With r²SCAN+rVV10, we obtain for Rb3LiPa3S8 (R-3m) an energy above hull of 76 meV/atom, a cohesive energy of 5.03 eV/atom, a density of 4.61 g/cm³ and a formation energy with spin-orbit coupling of -1.739 eV/atom.

Calculations on Ba5Y8Mn4O21 (I4/m) with r²SCAN+U yield an energy above hull of 0.0 meV/atom and a density of 5.86 g/cm³.

Calculations on trigonal TlAgPuBr6 (P-31c) with r²SCAN+rVV10 yield an energy above hull of 37 meV/atom, a cohesive energy of 3.19 eV/atom, a density of 5.51 g/cm³ and a formation energy with spin-orbit coupling of -1.166 eV/atom.

With r²SCAN+rVV10, we obtain for YCl3·6H2O (P2/c) an energy above hull of 0.0 meV/atom, a cohesive energy of 3.85 eV/atom and a density of 2.14 g/cm³.